First-principles data

crystal  space group  theory  effective density of states at the valence band edge at 300 K [cm^-3]  VB1–VB2 splitting in the spin channel of the VBM [eV]  energy separation between the spin-up and spin-down valence-band maxima [eV]
CsRb2Mo3F12  R-3m  r²SCAN+U  1.2e+21  0.00  2.72